DFT results

formula	symmetry	method	remark	magnetic moment [μB per formula unit]
Co8Al12Ge3Si	#166	r2SCAN meta-GGA	-	0.00
Mn3Co3Al2	#115	DFT (PBEsol)	another spin order may be lower	9.71
VAg3	#221	DFT-LDA	another spin order may be lower	3.46
K3PtFeO4	Cmcm	PBE+U	-	0.00
RbLi2BO3	Pnma	r²SCAN+rVV10	-	0.00
La3MgN	#221	r²SCAN+rVV10	-	0.00
Zr4CN2Cl2	#164	r²SCAN+D4	-	0.00
Ni2TiIn	#225	HSE06+D3	-	0.67
PaPdGa4Sn	#139	r2SCAN meta-GGA	the magnetic order is undecided	0.00
Mn3CoNi2	#123	DFT (PBEsol)	-	13.12
Cs4ZrSe4	I-42m	DFT (PBE)	-	0.00
RbAg3S2	#12	r2SCAN meta-GGA	-	0.00
Ca2Be(SO4)F4	#38	r²SCAN+rVV10	-	0.00
Na2LiMnF6	#14	r²SCAN+U	-	4.0
BaFe2IrO6(O2)	#12	r²SCAN+U	-	0.00
CaTiP2O6	#149	r²SCAN+U	-	0.00